Computed values

When Pm-3m FeCo(110) on P63/mmc AgAlO2(10-10) is calculated with r2SCAN+rVV10, the shortest distance across the interface is 1.91 angstrom and the dipole-induced potential shift at the interface is 0.0862 eV.
We ran rev-vdW-DF2 on SiBr4 (space group I-42m, No. 121) (remark: without LO-TO splitting) and found that its ω_max(Γ) is 450 cm-1.
We ran r2SCAN on BSe2 (space group Pnma, No. 62) and found that its formation energy is -0.18 eV per atom.
We ran r2SCAN+rVV10 on AuGeTe2 (space group Pmm2, No. 25) and found that its C11 is 120 GPa, its C12 is 22.0 GPa, its C13 is 66.1 GPa, its C22 is 175 GPa, its C23 is 20.3 GPa and its C33 is 100 GPa.
When Ga4Cu (space group Cmmm, No. 65) is calculated with r2SCAN, the formation energy is 0.01 eV per atom.
When YSiH (space group Cmcm, No. 63) is calculated with vdW-DF-cx, the density is 4.48 g/cm³, the formation energy with respect to competing phases is -52 meV atom⁻¹ and the electronic density of states at the Fermi level N(E_F) is 0.14 per eV per atom.
When YPdGe (space group Pnma) is calculated with r2SCAN, the cell volume per atom is 19.5 A^3/atom.
When Al2GaScN4 (space group Cmmm, No. 65) (+1.5% [100] uniaxial strain) is calculated with PET-OMAD-S (machine-learned potential), the cell volume per atom is 9.4 A^3/atom.
When Ga2AuSc5 (space group I4/mcm, No. 140) is calculated with r2SCAN, the bare conduction-electron plasma energy E_p is 1.67 eV, the minimum unscreened plasma energy over polarizations is 1.24 eV, the lowest-energy plasmon is 13.70 eV, the −ε′/ε″ (633 nm) is 0.43, the solar absorptance α_s (opaque) is 44 % and the daylight transmittance of a 10 nm film is 42 %.
We ran r2SCAN on InScBa2O6 (space group Fm-3m, No. 225) and found that its electric field gradient V_zz at Ba is 0.00 ×10²¹ V/m², its electric field gradient V_zz at Sc is 0.00 ×10²¹ V/m², its electric field gradient V_zz at In is 0.00 ×10²¹ V/m², its electric field gradient V_zz at O is 2.23 ×10²¹ V/m², its (V_xx − V_yy)/V_zz at the O site is 0.00 and its magnitude of the O quadrupole coupling constant is 1.38 MHz.
We ran r2SCAN+rVV10 on In2NiSe4 (space group P-3m1, No. 164) and found that its theoretical VBM–CBM gap is 0.79 eV.
We ran r2SCAN on Ho5S7 (space group C2/m, No. 12) and found that its ħΩ_p is 2.2 eV, its square root of the mean-square Fermi velocity is 0.62 ×10⁶ m/s, its logarithmic average phonon frequency ω_log is 15 meV, its Allen–Dynes root-mean-square phonon frequency ω_2 is 20 meV, its λ⟨ω²⟩ is 110 meV² and its phonon energy at which the cumulative electron-phonon coupling λ(ω) reaches half its total is 14 meV.
We ran r2SCAN+rVV10 on UK2RbS4 (space group P2/m, No. 10) and found that its energy above the convex hull is 52 meV atom⁻¹, its cohesive energy is 4.20 eV per atom, its density is 3.77 g/cm³ and its formation enthalpy with spin-orbit coupling is -1.583 eV per atom.
When Na3Cu2SbO6 (space group C2/m) is calculated with r2SCAN+U, the theoretical direct gap E_g^dir is 2.30 eV and the theoretical E_g (with SOC) is 2.24 eV.
When C12H34Cl2N4O2P2Pt (space group P-1, No. 2) is calculated with r2SCAN+rVV10, the energy above the convex hull is 125 meV atom⁻¹, the cohesive energy is 4.07 eV per atom, the density is 1.88 g/cm³ and the formation enthalpy with spin-orbit coupling is -0.341 eV per atom.
When CoNb3S6 (space group P6322) is calculated with r2SCAN, the ∂P_a/∂T at constant strain at 300 K is 2.3 MPa/K, the compressive thermal stress along b per unit temperature rise in a fixed cell at 300 K is 2.3 MPa/K and the c-axis thermal pressure coefficient at 300 K is 2.2 MPa/K.
We ran r2SCAN+rVV10 on YbNa3Br6 (space group C2, No. 5) and found that its density-of-states mass of conduction electrons is 16 m_e, its N_c at 300 K is 1.7e+21 cm^-3, its energy distance to the next-lowest conduction band with the same spin orientation is 4.85 eV, its effective mass of a hole (m*_h) is 3.9 m_e, its hole density-of-states effective mass is 4.9 m_e and its N_v at 300 K is 2.7e+20 cm^-3.
We ran r2SCAN + spin-orbit coupling on free carriers (electrons) in Al3GaO6 (space group R-3, No. 148) and found that its Seebeck coefficient S at T = 600 K and doping concentration 1e+18 cm⁻³ is -463 μV/K, its Seebeck coefficient S at T = 600 K and doping concentration 1e+19 cm⁻³ is -268 μV/K and its Seebeck coefficient S at T = 600 K and doping concentration 1e+20 cm⁻³ is -103 μV/K.
When Pt3Pa (space group P63/mmc, No. 194) is calculated with r2SCAN, the Bader partial charge averaged over Pa sites is 1.96 e and the Bader partial charge averaged over Pt sites is -0.65 e.
We ran r2SCAN+rVV10 on BiKTe2 (space group R-3m, No. 166) and found that its cell volume per atom is 36.4 A^3/atom.
When TlInS2 (0001) covered by VB2 (10-11) is calculated with r2SCAN+rVV10 (remark: this method failed a lab check: work of separation), the interface separation energy is 0.574 J m⁻².
We ran DD-RSH-CAM on v_H in BaCl2·H2O (space group Pnma, No. 62) (Wyck. 4c, x/a = 0.08, y/b = 0.25, z/c = 0.66) and found that its ε(+1/0) − E_v is 2.59 eV, its E_c − ε(+1/0) is 6.04 eV, its ε(0/-1) − E_v is 3.40 eV and its E_c − ε(0/-1) is 5.23 eV.
When MnMg3Se4 (space group Pmn21, No. 31) is calculated with r2SCAN+rVV10, the specific heat c_v at 298 K is 0.416 J g⁻¹ K⁻¹.
We ran r2SCAN+rVV10, averaged at 300 K on monoclinic Sr2SiO4 and found that its avg. m_h* is 4.49 m_e.
As measured, MgBr2 (P-3m1) has a formation enthalpy of -123.9 kcal/mol (298 K). We ran HSE06 on MgBr2 (space group P-3m1, No. 164) and found that its formation energy is -1.66 eV per atom.
When InGeTe3 (space group R-3, No. 148) is calculated with rVV10, the bulk modulus B_0 is 27 GPa.
We ran r2SCAN+rVV10 on AmMnCsSe3 (space group Cmcm, No. 63) and found that its cell volume per atom is 31.3 A^3/atom.
We ran r2SCAN on AlCuPt2Y (space group I-4m2, No. 119) and found that its shear modulus is 30.6 GPa, its elastic modulus (E) is 85.5 GPa, its Poisson's coefficient ν is 0.40, its density is 10.7 g/cm³, its hydrostatic bulk modulus is 133 GPa and its universal elastic anisotropy (A_U) is 0.34.
When La2GeSi3 (space group Pmm2, No. 25) is calculated with r2SCAN, the small-sphere absorption in water over the 400–700 nm range is 18 μm²/μm³ and the small-sphere absorption in water over the 700–1350 nm range is 4.7 μm²/μm³.
We ran r2SCAN on AuSc4GeO (space group Cmcm, No. 63) and found that its interband imaginary permittivity ε″ at 3 eV is 11 and its interband imaginary permittivity ε″ at 5 eV is 6.6.
When Co3Sc2Ge (space group P63/mmc, No. 194) is calculated with r2SCAN, the cell volume per atom is 13.7 A^3/atom.
We ran band alignment (HSE06, as a correction to r2SCAN+rVV10) on a (100)-oriented surface of periclase (MgO) (against: Si) and found that its HSE06 conduction band offset at the most stable surface relative to Si is 4.94 eV, its HSE06 valence band offset E_v(Si) − E_v(material) for the most stable surface is 0.61 eV and its minimum band offset relative to silicon (HSE06) is 0.61 eV.